DFT results

When Fr3Ca2Cl7 (I4/mmm) is calculated with r2SCAN+rVV10 shifted to the HSE06 gap, the E_onset (direct absorption, α = 1/μm) is 6.41 eV, the computed E_onset − Eg is 0.12 eV, the E_onset (direct absorption, α = 10/μm) is 7.24 eV, the direct absorption coefficient at 589 nm is 0.00 per μm and the ideal solar cell efficiency for a 0.5 μm thick absorber with direct absorption only is 0.0 %. We ran r2SCAN on SrPt2O4 (#131) and found that its volume per atom is 15 Å³ per atom. We ran r2SCAN on Sc2MgPt (#123) and found that its K0 is 76 GPa. We ran PBEsol on Bi2Ti4O11 (C2/m) (-1% uniaxial strain along [010]) (remark: without LO-TO splitting) and found that its ω_max(Γ) is 882 cm^-1.